DFT results

| compound | symmetry | functional | net spin moment [μB per atom] |
|---|---|---|---|
| BaPdSb | P213 | r2SCAN | 0.0 |
| Na4TiS4 | P-421c | r2SCAN+rVV10 | 0.0 |
| Ca4LaO(BO3)3 (lanthanum calcium oxyborate) | Cm | PBE | 0.0 |
| ThCuSi | P63/mmc | r2SCAN | 0.2 |
| orthorhombic cesium tin bromide | - | r2SCAN+rVV10 | 0.0 |
| Pb3La2Br12 | P-3 | PBE | 0.0 |
| Pb2Fe2O5 | I-4m2 | r2SCAN+U | 0.0 |
| CaPd2Sn | Fm-3m | PBE | 0.0 |
| KYMn2O6 | P4/mmm | r2SCAN | 0.0 |
| La2BeN2 | I4/mmm | r2SCAN | 0.0 |
| ScAlTe | P4/nmm | PBEsol | 0.0 |
| CaMn2As2 | P-3m1 | r2SCAN | 0.0 |
| BaLaPt7 | R-3m | r2SCAN | 0.0 |
| CsH3F4 | R3c | r2SCAN | 0.0 |
| Au2TlPb2Sn | P-4m2 | PBEsol | 0.0 |
| ThVS3 | Pnma | r2SCAN | 0.0 |
| MgCoB2O5 | P-1 | r2SCAN+U | 0.0 |
| Ba2NiF6 | P-3m1 | PBE | 0.0 |
| Pb2MgTeO6 | R-3 | r2SCAN | 0.0 |
| RhF6 (rhodium hexafluoride) | R-3 | r2SCAN | 0.0 |
| Cs3CdCl5 | I4/mcm | r2SCAN+rVV10 | 0.0 |
| NaAs | P212121 | r2SCAN | 0.0 |
| Hf2SnGeTe2 | P-4m2 | r2SCAN+rVV10 | 0.0 |
| rocksalt barium polonide | - | r2SCAN+rVV10 | 0.0 |